Calculated properties

r²SCAN with spin–orbit coupling gives rock-salt ZrC [Fm-3m, cubic] (remark: The undoped crystal's own electrons and holes change the coefficient by 10 μV/K or more up to 10²¹ per cm³ at 300 K, up to 10²¹ at 600 K and up to 10²¹ at 900 K, and the second set's often at heavier doping and lower temperature too. Those values, of which some even have their sign reversed, hang on the overlap, and on giving electrons and holes the same relaxation time. r2SCAN can close a real gap. HSE06 gives these bands no gap) a 300 K intrinsic carrier concentration of 1e+21 cm^-3, a 600 K intrinsic carrier concentration of 1.1e+21 cm^-3 and a 900 K intrinsic carrier concentration of 1.2e+21 cm^-3.
HSE06 with spin–orbit coupling predicts that the lanthanum bismuth sulfide LaBi3S6 [P2_1/m, monoclinic] has a 900 K intrinsic carrier concentration of 6.1e+16 cm^-3.
HSE06 with spin–orbit coupling gives ordered Na0.5Li2.5Sn2 [R3m, rhombohedral] a 300 K intrinsic carrier concentration of 1.2e+21 cm^-3, a 600 K intrinsic carrier concentration of 1.3e+21 cm^-3 and a 900 K intrinsic carrier concentration of 1.3e+21 cm^-3.
r²SCAN with spin–orbit coupling gives KSb2 [C2/m] (remark: The undoped crystal's own electrons and holes change the coefficient by 10 μV/K or more up to 10¹⁹ per cm³ at 600 K and up to 10²⁰ at 900 K, and the second set's often at heavier doping and lower temperature too. Those values, of which some even have their sign reversed, hang on the gap, and on giving electrons and holes the same relaxation time. r2SCAN usually makes a gap too narrow. HSE06 gives these bands a gap of 0.64 eV) a 300 K intrinsic carrier concentration of 3.3e+15 cm^-3, a 600 K intrinsic carrier concentration of 7.8e+17 cm^-3 and a 900 K intrinsic carrier concentration of 7e+18 cm^-3.
r²SCAN with spin–orbit coupling gives InGeS3 [P-31m, trigonal] a 900 K intrinsic carrier concentration of 8.1e+15 cm^-3.
r²SCAN with spin–orbit coupling predicts that InSiSe3 [P-31m] has a 900 K intrinsic carrier concentration of 2.6e+16 cm^-3.
r²SCAN with spin–orbit coupling gives the barium calcium palladium oxide Ba2CaPd3O6 [Fmmm, orthorhombic] a 900 K intrinsic carrier concentration of 4.3e+16 cm^-3.
HSE06 with spin–orbit coupling predicts that Ba2GeTe2S2 [P2_1/m, monoclinic] has a 900 K intrinsic carrier concentration of 5.8e+15 cm^-3.